Calculated properties

With DFT-HSE06, we obtain for Am2FrF8 [No. 12] a theoretical direct band gap of 0.14 eV.
With r2SCAN+rVV10 with HSE06 band edges, we obtain for chalcopyrite MgGeAs2(100) on top of hexagonal CaP(10-10) a VBO (MgGeAs2 relative to CaP) of -0.19 eV and a CBO (MgGeAs2 relative to CaP) of 0.30 eV.
With DFT-r2SCAN, we obtain for amorphous K2O/B2O3-doped SiO2 (17.4 mol% K2O and 6.8 mol% B2O3) (remark: a learned potential made the glass) a static relative permittivity of 5.423.
Calculations on IrSiGe [No. 31] with OFR2 yield a formation energy of -0.34 eV per atom.
Calculations on CsMn(HSO4)(SO4)·2H2O [No. 1] with r2SCAN+U yield a hull distance of 5 meV/atom and a density ρ of 2.95 g cm⁻³.
With DFT-PBEsol, we obtain for Ti5Te4 [No. 87] (-3% uniaxial strain along [110]) a density of states N(E) averaged over approximately EF ± 0.2 eV of 0.714 states/eV per atom, a ΔE vs. the undeformed cell of 7.331 meV/atom and a uniaxial stress (+ tensile, − compressive) of -3.760 GPa.
With r2SCAN+U, we obtain for Ca2CrF8 [P-1] a hull distance of 0.0 meV/atom and a density ρ of 3.31 g cm⁻³.
Calculations on Co2Ni3Rh [C2/m] with DFT-r2SCAN yield a μ_Rh of 0.88 μB.
Calculations on amorphous Fe77B14Ni9 with DFT-r2SCAN (remark: a learned potential made the glass; some cells are partly ordered) yield a harmonic lattice specific heat CV at 100 K of 0.235 J/(g K), a harmonic lattice specific heat CV at 150 K of 0.330 J/(g K), a harmonic lattice specific heat CV at 200 K of 0.385 J/(g K), a harmonic lattice specific heat CV at 250 K of 0.418 J/(g K), a harmonic lattice specific heat CV at 300 K of 0.439 J/(g K) and a harmonic lattice specific heat CV at 400 K of 0.464 J/(g K).
With DFT-r2SCAN, we obtain for AuNb4C2S [No. 187] a worst-axis ρ0λ of 30.5 ×10⁻¹⁶ Ω m².
With DFT-r2SCAN, we obtain for Al3Rh4Y [No. 166] a worst-axis ρ0λ of 44.0 ×10⁻¹⁶ Ω m².
Calculations on hole transport in Ga2SrBa2As4 [No. 12] with r2SCAN + SOC (remark: The undoped crystal's own electrons and holes change the coefficient by 10 μV/K or more up to 10¹⁹ per cm³ at 300 K, up to 10²⁰ at 600 K and up to 10²⁰ at 900 K, and the second set's often at heavier doping and lower temperature too. Those values, of which some even have their sign reversed, hang on the gap, and on giving electrons and holes the same relaxation time. r2SCAN usually makes a gap too narrow. HSE06 gives these bands a gap of 0.44 eV) yield a peak relaxation-time-normalized power factor at 300 K of 9.2 ×10¹⁰ W/(m K² s), a peak relaxation-time-normalized power factor at 600 K of 24 ×10¹⁰ W/(m K² s) and a peak relaxation-time-normalized power factor at 900 K of 31 ×10¹⁰ W/(m K² s).
With DFT-r2SCAN, we obtain for Nb4SrO6 [No. 123] (at 600 K) (remark: metallic, and in good metals electrons carry most of the heat; by r2SCAN, their part is 19 W/(m K) at 300 K; the lattice part leaves out scattering by electrons, so may be too high) a κL along a of 3.8 W/m-K, a lattice thermal conductivity κl in the b direction of 3.8 W/m-K and a lattice thermal conductivity κl in the c direction of 1.0 W/m-K.
With DFT-r2SCAN, we obtain for the (103) surface of SrCu4As3 [P4/mmm] a surface energy σ of 0.62 J/m^2.
With r2SCAN+rVV10, we obtain for Pu3Rb4SbTe8 [No. 166] a spontaneous magnetization of 0.29 T.
Calculations on the (0001) Mg6ScCa surface [No. 187] (outermost layer CaMg3, subsurface ScMg3) with DFT-r2SCAN yield a vacuum work function of 3.41 eV.
With HSE06+D3, we obtain for BePo (beryllium polonide) [No. 216] a magnetic moment of 0.00 Bohr magnetons per atom.
With DFT-r2SCAN, we obtain for MnCr4AgSe8 [No. 216] (-2.4% biaxial strain in the (001) plane, other dimensions held) a magnetic moment of 1.14 Bohr magnetons per atom.
With DFT-r2SCAN, we obtain for Zn2HgCaS4 [No. 121] a lattice thermal conductivity κa at 300 K from r2SCAN BTE calculations of 1.88 W/m-K, a b-axis lattice thermal conductivity at 300 K from the Boltzmann transport equation with r2SCAN of 1.88 W/m-K, a lattice contribution to the c-axis thermal conductivity at 300 K from Boltzmann transport theory at the r2SCAN level of 1.28 W/m-K, a mean free path above which phonons carry half of the heat at 300 K (Boltzmann transport, r²SCAN) of 8.9 nm, a r2SCAN-BTE orientationally averaged lattice thermal conductivity at 300 K in the isotopically pure limit of 1.70 W/m-K and a Γ_4ph/Γ_total of heat-carrying phonons at 300 K (r2SCAN, BTE) of 20.9 %.
With r2SCAN-L, we obtain for Mo2LaB2N [No. 139] a volume per atom of 13.7 Å^3/atom.
With DFT-HSE06, we obtain for MgGaAlSiN4 [I-4] (temperature: 300) a κph at 300 K along the most thermally conductive direction, from the BTE at the HSE06 level of 71.70 W/m-K, an isotopically pure mean κL at 300 K (HSE06, BTE) of 74.42 W/m-K, a relative contribution of four-phonon processes to the scattering of heat-carrying modes at 300 K, from the Boltzmann transport equation with HSE06 of 1.5 %, a phonon mean free path at 50% cumulative lattice thermal conductivity at 300 K (BTE, HSE06) of 240.8 nm, a κ_lat (a axis, 300 K, HSE06 BTE) of 71.70 W/m-K and a κL along b at 300 K (BTE, HSE06) of 71.70 W/m-K.
Calculations on ZrAg2SeS2 [No. 12] with DFT-r2SCAN yield an effective mass of holes at 7° to the c-axis of 0.41 m_e, a hole effective mass along b of 1.1 m_e and a hole eff. mass (7° from bc-plane normal) of 3.0 m_e.
Calculations on Ga2MgTe4 [No. 82] with r2SCAN+rVV10 yield a G-modulus of 17 GPa and an elastic modulus (E) of 44 GPa.
With DFT-PBEsol, we obtain for ScLuGe2O7 [No. 5] a volume per atom of 12.9 Å^3/atom.